{"formula": "GeSiO4", "sg": "#13", "xc": "DFT-r2SCAN", "magnetic moment [μB per formula unit]": 0.00}
{"formula": "LaTaO4", "sg": "P21", "xc": "DFT-r2SCAN", "net magnetic moment [μB per formula unit]": 0.00}
{"formula": "V2Co5Ni", "sg": "#139", "xc": "DFT-PBEsol", "remark": "another spin order may be lower", "magnetic moment per formula unit [μB]": 0.95}
{"formula": "Fe2Ni", "sg": "#139", "xc": "DFT (LDA)", "total spin moment per formula unit [μB]": 5.57}
{"formula": "potassium gallium hydride (KGaH4)", "sg": "#62", "xc": "DFT-r2SCAN", "magnetic moment [μB/formula unit]": 0.00}
{"formula": "VMoSe3Te", "sg": "#156", "xc": "DFT-r2SCAN", "net moment per formula unit [μB]": 1.01}
{"formula": "Mn4Fe3Sb3", "sg": "I4/mmm", "xc": "r2SCAN+rVV10", "remark": "the magnetic order is undecided", "magnetic moment [μB/formula unit]": 2.86}
{"formula": "WHfTiS6", "sg": "#149", "xc": "DFT (LDA)", "net moment [μB/formula unit]": 0.00}
{"formula": "NbGeSb", "sg": "#129", "xc": "DFT (LDA)", "total spin moment [μB/formula unit]": 0.00}
{"formula": "Co2CrS4", "sg": "#121", "xc": "r2SCAN+rVV10", "remark": "doubtful; another spin order may be lower", "magnetic moment per formula unit [μB]": 3.54}
{"formula": "MnFeNi2", "sg": "#47", "xc": "optB88-vdW", "remark": "another spin order may be lower", "magnetic moment [μB per formula unit]": 7.39}
{"formula": "Rb6(AsF6)F6", "sg": "#148", "xc": "DFT-r2SCAN", "magnetic moment [μB per formula unit]": 1.00}